Simulation summary

Task: estimate the rev-vdW-DF2 result for hexagonal TaTe₂ (tantalum ditelluride) (No. 187).
Answer: unit cell volume 318.8 Å³, number of formula units Z 4 and volume per atom 26.57 Å³

Task: estimate the DFT-HSE06 result for monoclinic La₂Ni₂Zn (No. 12).
Answer: unit-cell volume (Z = 2) 206.2 Å³

Task: estimate the r2SCAN+rVV10 result for BaZrAs2 (R-3m).
Answer: cell volume (hexagonal axes) 319.9 Å³ and number of atoms in the cell 12

Q: What does r2SCAN+U give for orthorhombic KZrVF₇ (No. 52)?
A: The cell volume V is 561.6 Å³ and the number of atoms in the cell is 40.